Calculated properties

compound & space group & functional & electronic DOS at the Fermi energy [per eV per atom] \\
\hline
NbMoCo$_{6}$ & Pmm2 & DFT-r2SCAN & 0.56 \\
Y$_{2}$Ni$_{3}$AuSn$_{4}$ & P$\bar{4}$m2 & DFT-r2SCAN & 0.42 \\
Fr$_{2}$PtSb & Amm2 & r²SCAN+rVV10 & 0.27 \\
La$_{6}$MgSi$_{2}$ & Immm & DFT-r2SCAN & 0.81 \\
NbVSi & Pnma & DFT-r2SCAN & 0.38 \\
Mn$_{6}$Co$_{5}$Ga & Cmmm & DFT-r2SCAN & 0.39 \\
Mg$_{4}$PdPt$_{5}$ & Pmmm & DFT-r2SCAN & 0.39 \\
Cr3Fe4 & I4/mmm & DFT-r2SCAN & 1.00 \\
La$_{2}$ScIr$_{4}$Sb$_{3}$ & P$\bar{4}$m2 & DFT-r2SCAN & 0.53 \\
Zr$_{5}$MnSb$_{3}$ & P$\bar{6}$2m & DFT-r2SCAN & 0.57 \\
Y$_{3}$Rh$_{9}$Si$_{2}$Sb$_{3}$ & P$\bar{6}$2m & DFT-r2SCAN & 0.43 \\
VAlGe & P3$_{2}$12 & DFT-r2SCAN & 0.41 \\
Pb$_{2}$SbBr & R$\bar{3}$m & r²SCAN+rVV10 & 0.002 \\
Sc$_{5}$Mg$_{4}$Ag & P4/mmm & DFT-r2SCAN & 0.83 \\
Sc$_{2}$Pd$_{3}$Zn & P$\bar{3}$m1 & DFT-r2SCAN & 0.47 \\
CaMg$_{2}$Cu$_{2}$Si$_{2}$ & R$\bar{3}$m & DFT-r2SCAN & 0.21 \\
RhSnRuO6 & P42nm & DFT-r2SCAN & 0.25 \\
Zr$_{4}$TiCo & P4/mcc & DFT-r2SCAN & 0.94 \\
ThRhSiH & P4/nmm & DFT-r2SCAN & 0.37 \\
MgCo2Sn4 & R-3m & DFT-r2SCAN & 0.49 \\
Co3Au2Ga8 & Cmmm & DFT-r2SCAN & 0.34 \\
EuSe2O5 & P-1 & DFT-r2SCAN & 0.69 \\
VPd$_{6}$Ga & P4/mmm & DFT-r2SCAN & 0.60 \\
La2Pt4AuGe3 & P-4m2 & DFT-r2SCAN & 0.45 \\
Ag2BiGeSe4 & Pmn21 & r²SCAN+rVV10 & 0.23 \\
Y$_{2}$VMoSi$_{2}$C & Cm & DFT-r2SCAN & 0.41 \\
SrAg$_{6}$Sn$_{6}$ & Immm & DFT-r2SCAN & 0.31 \\
YScAg & I4mm & DFT-r2SCAN & 0.72 \\
CuZn$_{2}$MnSe$_{4}$ & I$\bar{4}$2m & DFT-r2SCAN & 0.34 \\
Hf$_{3}$RhPd$_{2}$Al$_{3}$ & P$\bar{6}$2m & DFT-r2SCAN & 0.62 \\
InGa$_{5}$ & Immm & DFT-r2SCAN & 0.31 \\
PtSnSb & P2$_{1}$/c & DFT-r2SCAN & 0.32 \\